BiSbSeTe2 (R3m) | PBE+D3(BJ) | unit cell volume (hexagonal axes, 15 atoms): 460.5 Å³
AlB3P4 (#215) | AM05 | unit cell volume (Z = 1): 111.3 Å³ | volume per atom: 13.91 Å³
K3SnAs3 (Cm) | r2SCAN+rVV10 | unit cell volume (Z = 2): 432.7 Å³ | volume per atom: 30.91 Å³
Au2Zr2C (#166) | r2SCAN meta-GGA | unit cell volume (hexagonal axes, 15 atoms): 262.1 Å³
TcTe7S4O28 (#1) | r2SCAN+rVV10 | unit cell volume (Z = 1): 568.8 Å³ | volume per atom: 14.22 Å³
Rb2NiAuO4 (Amm2) | r2SCAN meta-GGA | unit cell volume: 330.7 Å³ | number of formula units Z: 2
Mn3Sc2Ge (#40) | r2SCAN meta-GGA | unit cell volume (24 atoms): 402.7 Å³
ZrP2O6H2 (P-3m1) | rev-vdW-DF2 | unit cell volume: 139.3 Å³ | number of formula units Z: 1
CoPt3Si4 (Pm) | PET-OMat-S (machine-learned potential) | unit cell volume (8 atoms): 115.0 Å³
RhNiCa2Ge4 (#38) | r2SCAN meta-GGA | unit cell volume: 295.4 Å³ | number of formula units Z: 2
In10CdCo5 (#6) | r2SCAN meta-GGA | unit cell volume: 324.2 Å³ | number of atoms in the cell: 16
calcium ferrite-type In2SrO4 | revTPSS | unit cell volume: 374.6 Å³ | number of atoms in the cell: 28 | volume per atom: 13.38 Å³
ordered Mg0.5Cd0.5Te (#123) | r2SCAN meta-GGA | unit cell volume: 109.5 Å³ | number of atoms in the cell: 4
Pd3Ni2 (#83) | r2SCAN meta-GGA | unit cell volume (Z = 2): 133.7 Å³
PaVO5 (C2/c) | r2SCAN+U | unit cell volume: 477.4 Å³ | number of formula units Z: 4 | volume per atom: 17.05 Å³
Co6Pt18BP3 (P4/mmm) | r2SCAN meta-GGA | unit cell volume: 403.5 Å³ | number of formula units Z: 1
SnC (R-3m) | DFT-LDA | unit cell volume (hexagonal axes): 190.9 Å³ | number of atoms in the cell: 12
ordered Zn0.5Cd0.25Hg0.25S (#111) | DFT (PBEsol) | unit cell volume (8 atoms): 178.0 Å³ | volume per atom: 22.25 Å³
Hg2ScSbO6 (#225) | DFT (PBEsol) | unit cell volume (Z = 4): 509.4 Å³
PbTl2O2 (#164) | DFT (PBEsol) | unit cell volume (Z = 1): 102.2 Å³
Ca4Te3S (#221) | SCAN | unit cell volume: 242.6 Å³ | number of formula units Z: 1
cubic ZrO2 (Fm-3m) | DFT-LDA | unit cell volume: 126.8 Å³ | number of atoms in the cell: 12
Al2Zr (#191) | mBEEF | unit cell volume (3 atoms): 53.30 Å³ | volume per atom: 17.77 Å³
Mg2CdOTe2 (#21) | HSE06 hybrid DFT | unit cell volume: 273.0 Å³ | number of atoms in the cell: 12